Computed values

Formula, Space group, Case, measured, Theory, Remark, Enthalpy of formation [eV atom⁻¹]
tetragonal copper sulfate, P-42c, -, "CuSO4 (orthorhombic, Pnma): formation enthalpy -771.4 kJ/mol", r²SCAN, -, -1.11
hexagonal AsBrHg3S4, P6_3mc, -, -, r²SCAN, -, -0.28
HfIrAl2, Cmcm, -, -, r²SCAN, -, -0.84
tetragonal As2CsRh2, I4/mmm, -, -, LDA, doubtful: it includes the strain energy of another functional's geometry, -0.63
hexagonal Al2AuCuO4, P-6m2, -, -, r²SCAN, -, -2.18
VNi6Rh2, C2/m, -, -, r²SCAN, -, -0.10
tetragonal TaTi5Zn4, P4/mmm, -, -, r²SCAN, -, -0.17
tetragonal As2CeNi2, P4/nmm, -, -, r²SCAN, -, -0.90
KAl2Br7, P21/c, -, -, r2SCAN+rVV10, -, -1.43
ZnO, R3m, -, "ZnO (zincite, P63mc): formation enthalpy -348.28 kJ/mol, or -1.8048 eV/atom (298 K)", r²SCAN, -, -1.63
monoclinic LaTe3Zr, C2/m, -, -, r2SCAN+rVV10, -, -1.42
cubic FeGaRhV, F-43m, -, -, revTPSS, -, -0.42
tetragonal La2PdPt4Zn3, P-4m2, -, -, r²SCAN, -, -0.86
rhombohedral Ge4N3P5, R3, -, -, OFR2, -, 0.19
hexagonal AlN2SiTi4, P-6m2, -, -, HSE06, doubtful: it includes the strain energy of another functional's geometry, -1.28
hexagonal Ni3W4, P6/mmm, -, -, HSE06, doubtful: it includes the strain energy of another functional's geometry, 0.25
cubic lanthanum hexaboride, Pm-3m, -, "formation enthalpy -400.4 kJ/mol (298 K, solution calorimetry in Pt)", RPBE, -, -0.55
monoclinic AcIn2PuTe4, P2/m, -, -, r2SCAN+rVV10, -, -1.07
rhombohedral CN3Y8, R-3m, -, -, r2SCAN+rVV10, -, -1.07
ZrTi3Sb2, Pmc21, -, -, r²SCAN, -, -0.53
tetragonal Cu3Pt2, I4/mmm, -, -, optB88-vdW, -, -0.13
Li2AlRhO4, P2/m, -, -, PBEsol, -, -2.03
orthorhombic disilicon dinitride oxide, Cmc2_1, -, "formation enthalpy -887.5 kJ/mol, or -1.84 eV/atom (sinoite, 298.15 K)", r2SCANh, -, -1.86
cubic Cu4InY, F-43m, -, -, rMS-RPBEl, -, -0.31
Ca2SnS4, Pnma, -, -, r2SCAN+rVV10, -, -1.62
tetragonal Al3Ti2Zn3, P4mm, -, -, r²SCAN, -, -0.39
Pd3Si0.75P0.25, Pnma, random alloy, -, r²SCAN, -, -0.58
orthorhombic B4MnTa3, Pmm2, -, -, MACE-MPA-0 (machine-learned potential), -, -0.69
Cs2HgBr2F2, I4/mmm, -, -, r2SCAN+rVV10, -, -1.97
monoclinic Fr2PuSe3, C2/m, -, -, r2SCAN+rVV10, -, -1.50
trigonal Ge2MgPt2Y, P-3m1, -, -, r²SCAN, -, -0.93
As2S0.312Se2.688, P2_1/c, random alloy, -, r2SCAN+rVV10, -, -0.14